As on Hf's site in amorphous HfSiO4 (mean over sites) was studied in DFT-HSE06 (remark: this method failed its lab check; a learned potential made the glass), where its effective correlation energy U (charge 0) equals -0.96 eV.
A N interstitial (N_i) in amorphous aluminum-nitrogen (50 at.% Al and 50 at.% N) (arithmetic mean over sites) was studied in DFT-HSE06 (remark: this method failed its lab check in oxides; a learned potential made the glass), where its effective correlation energy U (charge 0) equals 0.19 eV, its effective correlation energy U (charge -1) equals 1.56 eV and its effective correlation energy U (charge -2) equals -0.80 eV.
Interstitial H in amorphous ZrSiO4 (mean over sites) was studied in DFT-HSE06 (remark: this method failed its lab check; a learned potential made the glass; only 3 of 6 sites gave a value), where its effective correlation energy U (charge 0) equals -1.31 eV.
Within DFT-HSE06, a S-on-O substitution (S_O) in amorphous gallium-oxygen (40 at.% Ga and 60 at.% O) (arithmetic mean over sites) (remark: this method failed its lab check; a learned potential made the glass) is found to have an effective correlation energy U (charge +1) of -1.39 eV.